With HSE06 hybrid DFT, we obtain for SrH<sub>2</sub> (P4/nmm, tetragonal) a total magnetic moment of 0.00 μB/formula unit. Calculations on BaFeO4 (Pnma) with r²SCAN+U yield a net magnetic moment of 0.00 μB/formula unit. With AM05, we obtain for FeCo2Ga (Fm-3m) a total magnetic moment of 5.04 μB/formula unit. Calculations on PtSnO4 (Pnma) with r2SCAN meta-GGA yield a net moment of 0.00 μB/formula unit. With r2SCAN meta-GGA, we obtain for Pr3Ni (Pnma) (remark: 4f moments left out) a total magnetic moment of 0.2 μB per formula unit. With SOGGA, we obtain for orthorhombic perovskite CaVO<sub>3</sub> a magnetic moment per formula unit of 0.28 μB. Calculations on LaPt (Pnma, orthorhombic) with r2SCAN meta-GGA yield a net moment of 0.00 μB/formula unit. With r²SCAN+rVV10, we obtain for NaBaSb (P63/mmc) a magnetic moment of 0.00 μB/formula unit. Calculations on TaNbVW (Pmmm, orthorhombic) with r2SCAN meta-GGA yield a net magnetic moment of 0.00 μB/formula unit. Calculations on O3 Rb1 Se1 Tl1 (P$\bar{3}$) with r2SCAN meta-GGA yield a total magnetic moment of 0.00 μB per formula unit. Calculations on Ge2WO7 (C2) with r²SCAN+rVV10 yield a total magnetic moment per formula unit of 0.00 μ_B. Calculations on In<sub>2</sub>Se<sub>5</sub> (P2<sub>1</sub>2<sub>1</sub>2<sub>1</sub>, orthorhombic) with r²SCAN+rVV10 yield a magnetic moment per formula unit of 0.00 μB.